Within r2SCAN, CeNiSb2 (space group No. 11) is found to have a formation energy relative to the convex hull of 25 meV per atom, a cohesive energy of the solid of 4.24 eV per atom, an electronic DOS g(EF) of 0.74 per eV per atom, a band-structure Sommerfeld coefficient γ_band of 6.92 mJ/(mol K²), a crystallographic density Dx of 7.75 g cm⁻³ and an E_form (SOC) of -0.808 eV per atom. Ca6Au2Sn7 (space group No. 12) was studied in r2SCAN, where its formation energy relative to the convex hull equals 35 meV per atom, its cohesive energy of the solid equals 3.51 eV per atom, its electronic DOS g(EF) equals 0.27 per eV per atom, its band-structure Sommerfeld coefficient γ_band equals 9.6 mJ/(mol K²), its crystallographic density Dx equals 5.82 g cm⁻³ and its E_form (SOC) equals -0.702 eV per atom. FeB2 (iron diboride) (space group No. 62) was studied in r2SCAN, where its vib. entropy (50 K) equals 0.3 J/(mol K), its vib. entropy (100 K) equals 2.7 J/(mol K), its vib. entropy (200 K) equals 15.3 J/(mol K), its vib. entropy (298 K) equals 31.2 J/(mol K), its vib. entropy (600 K) equals 71.4 J/(mol K) and its vib. entropy (1000 K) equals 106.5 J/(mol K). BaRh2Sn2 (space group Fddd) was studied in r2SCAN, where its formation energy relative to the convex hull equals 22 meV per atom, its cohesive energy of the solid equals 4.53 eV per atom, its electronic DOS g(EF) equals 0.67 per eV per atom, its band-structure Sommerfeld coefficient γ_band equals 7.95 mJ/(mol K²), its crystallographic density Dx equals 7.61 g cm⁻³ and its E_form (SOC) equals -0.640 eV per atom. Within r2SCAN+rVV10, EuAgSb (space group No. 194) is found to have a formation energy relative to the convex hull of 0.0 meV per atom, a cohesive energy of the solid of 3.64 eV per atom, an electronic DOS g(EF) of 0.16 per eV per atom, a band-structure Sommerfeld coefficient γ_band of 1.14 mJ/(mol K²), a crystallographic density Dx of 8.01 g cm⁻³ and an E_form (SOC) of -0.856 eV per atom. Within r2SCAN, La2CuAg (space group No. 123) is found to have a formation energy relative to the convex hull of 29 meV per atom, a cohesive energy of the solid of 3.84 eV per atom, an electronic DOS g(EF) of 0.83 per eV per atom, a band-structure Sommerfeld coefficient γ_band of 7.80 mJ/(mol K²) and a crystallographic density Dx of 7.20 g cm⁻³. Within r2SCAN, Ti4RhIn3 (space group No. 123) is found to have a formation energy relative to the convex hull of 33 meV per atom, a cohesive energy of the solid of 4.31 eV per atom, an electronic DOS g(EF) of 0.81 per eV per atom, a band-structure Sommerfeld coefficient γ_band of 15.20 mJ/(mol K²) and a crystallographic density Dx of 7.37 g cm⁻³. Zr2Ga2Al (space group Fdd2) was studied in r2SCAN, where its formation energy relative to the convex hull equals 0.0 meV per atom, its cohesive energy of the solid equals 4.81 eV per atom, its electronic DOS g(EF) equals 0.52 per eV per atom, its band-structure Sommerfeld coefficient γ_band equals 6.15 mJ/(mol K²) and its crystallographic density Dx equals 6.41 g cm⁻³. Sc4RuCo (space group No. 123) (+1.5% biaxial strain in the (001) plane, other dimensions held) was studied in PBEsol+DMFT, where its γel equals 17.502 mJ/(mol K²). Within r2SCAN, Ba2CuAu4Ge3 (space group P-4m2) is found to have a formation energy relative to the convex hull of 34 meV per atom, a cohesive energy of the solid of 3.82 eV per atom, an electronic DOS g(EF) of 0.41 per eV per atom, a band-structure Sommerfeld coefficient γ_band of 9.6 mJ/(mol K²), a crystallographic density Dx of 10 g cm⁻³ and an E_form (SOC) of -0.508 eV per atom. Within r2SCAN, Hf3GaN (space group Cmcm) is found to have a formation energy relative to the convex hull of 0.0 meV per atom, a cohesive energy of the solid of 6.47 eV per atom, an electronic DOS g(EF) of 0.47 per eV per atom, a band-structure Sommerfeld coefficient γ_band of 5.55 mJ/(mol K²), a crystallographic density Dx of 12.6 g cm⁻³ and an E_form (SOC) of -1.132 eV per atom. Within r2SCAN, ordered Li3Mg0.2Cd0.8 (space group No. 123) is found to have a formation energy relative to the convex hull of 15 meV per atom, a cohesive energy of the solid of 1.61 eV per atom, an electronic DOS g(EF) of 0.33 per eV per atom, a band-structure Sommerfeld coefficient γ_band of 3.08 mJ/(mol K²) and a crystallographic density Dx of 2.54 g cm⁻³.